DFT results

Within PET-OMAD-S (machine-learned potential), PW (I41md) is found to have a lowest zone-center optical phonon frequency (negative if imaginary) of 113.3 cm⁻¹, a coefficient of linear expansion at 300 K averaged over the three principal axes of 5.449 ppm/K, a mode-averaged Grüneisen parameter at T = 300 K of 1.600, a Cp (300 K) of 43.42 J/(mol K) and a S(298.15 K) of 50.86 J/(mol K). CaB6 (Pm-3m) was studied in GGA-PBE, where its lowest zone-center optical phonon frequency (negative if imaginary) equals 124.1 cm⁻¹, its coefficient of linear expansion at 300 K averaged over the three principal axes equals 5.732 ppm/K, its mode-averaged Grüneisen parameter at T = 300 K equals 1.175, its Cp (300 K) equals 95.48 J/(mol K) and its S(298.15 K) equals 83.93 J/(mol K). Measurements on it find a linear thermal expansion coefficient of 6.5 10⁻⁶/K (293 to 1073 K) and a standard entropy of 18.47 cal/(mol K) (298 K).